Within r2SCAN+rVV10 with HSE06 band edges, CaCN2 (01-12) (R-3m) grown on ZrO2 (111) (Fm-3m) is found to have a valence offset (film less substrate) of 1.21 eV and a conduction offset (film less substrate) of 1.07 eV.

AgCu2PS4 (110) (Pmn21) grown on ScPdSb (100) (F-43m) was studied in r2SCAN+rVV10 with HSE06 band edges, where its valence offset (film less substrate) equals -1.61 eV and its conduction offset (film less substrate) equals 0.484 eV.

P-3m1 HfSe2(0001) on Pmc21 ScAlN2(110) [wurtzite (10-10)] was studied in r2SCAN+rVV10 with HSE06 band edges, where its valence offset (film less substrate) equals -0.17 eV and its conduction offset (film less substrate) equals -3.38 eV.

Within DFT-HSE06, Si3Ge (112) (P-4m2) [diamond structure (110)] grown on InGaP2 (100) (P-4m2) [zincblende (110)], coincidence cell 2 (remark: not checked against measurements) is found to have a valence offset (film less substrate) of 0.36 eV and a conduction offset (film less substrate) of -0.60 eV.

Within r2SCAN+rVV10 with HSE06 band edges, MgNb2O6 (010) (Pbcn) grown on ZrO2 (110) (Fm-3m) is found to have a valence offset (film less substrate) of -0.75 eV and a conduction offset (film less substrate) of -0.57 eV.

Within r2SCAN+rVV10 with HSE06 band edges, R-3 Ba2BiSbO6(10-14) on P-4m2 InGaSb2(112) [zincblende (110)] is found to have a valence offset (film less substrate) of -1.57 eV and a conduction offset (film less substrate) of 1.02 eV.

RbH (110) (Fm-3m) grown on MgAl2O4 (110) (Fd-3m), coincidence cell 2 was studied in r2SCAN+rVV10 with HSE06 band edges, where its valence offset (film less substrate) equals 2.22 eV and its conduction offset (film less substrate) equals -1.15 eV.

Within r2SCAN+rVV10 with HSE06 band edges, Ag2O (110) (Pn-3m) grown on BaTiO3 (110) (P4mm) is found to have a valence offset (film less substrate) of 1.49 eV and a conduction offset (film less substrate) of -0.764 eV.